{"formula": "orthorhombic BeZnI4", "sg": "I222", "xc": "LAK", "computed band-gap energy [eV]": 3.71}
{"formula": "monoclinic Lu3IrO7", "sg": "P21/m", "xc": "r²SCAN", "computed minimum direct band gap [eV]": 0.56}
{"formula": "Ta–O glass (28.6 at.% Ta and 71.4 at.% O)", "case": "As incorporated on the Ta site, mean over sites, Fermi level at the valence band's top, against black As and bcc Ta", "xc": "r²SCAN", "remark": "the same calculation in HSE06 failed its lab check; a learned potential made the glass", "formation energy in charge state +1 [eV]": 6.28, "formation energy in charge state 0 [eV]": 6.57, "formation energy in charge state -1 [eV]": 9.41, "formation energy in charge state -2 [eV]": 10.84}
{"formula": "Pt2Te3", "sg": "P-3m1", "xc": "r²SCAN+rVV10", "formation energy from the elements [eV per atom]": -0.23}
{"formula": "monoclinic LaYMn2Si4", "sg": "Pm", "xc": "r²SCAN", "La-5d N(EF) per eV per La atom": 0.52, "La-4f N(EF) per eV per La atom": 0.087, "Y-4d N(EF) per eV per Y atom": 0.52, "Mn-3d N(EF) per eV per Mn atom": 0.68, "Si-3p N(EF) per eV per Si atom": 0.15}
{"formula": "L12 FePd3", "case": "pressure: 7.5 GPa", "xc": "PBEsol+DMFT", "largest local d moment surviving at long times in the paramagnet [μB]": 2.969, "largest instantaneous d-shell moment m_inst [μB]": 3.082}
{"formula": "Gd6RuSi2S14", "sg": "P3", "xc": "r²SCAN", "atomic volume [Å^3/atom]": 21.0}
{"formula": "cubic TiTaW2", "sg": "F-43m", "xc": "BEEF-vdW", "formation energy from the elements [eV per atom]": -0.03}
{"formula": "ZrMnIr2", "sg": "P4/mmm", "xc": "r²SCAN", "magnetization M [μ_B/atom]": 0.00}
{"formula": "monoclinic LuScAu2O6", "sg": "P2/m", "case": "+4.5% biaxial strain parallel to (100)", "xc": "PET-MAD-S 1.6 (machine-learned potential)", "atomic volume [Å^3/atom]": 14.4}
{"formula": "cubic U3Pt3Sb4", "sg": "I-43d", "xc": "r²SCAN", "U 6d PDOS per atom integrated over occupied states": 2.8, "occupied U 6d band centre relative to the VBM [eV]": -2.99, "U 5f PDOS per atom integrated over occupied states": 2.9, "occupied U 5f band centre relative to the VBM [eV]": -0.73, "Pt 5d PDOS per atom integrated over occupied states": 8.9, "occupied Pt 5d band centre relative to the VBM [eV]": -3.83}
{"formula": "tetragonal MgMnO2", "sg": "P4/mmm", "xc": "HSE12s", "remark": "not the ground state", "largest atomic spin magnetic moment [μB]": 4.461}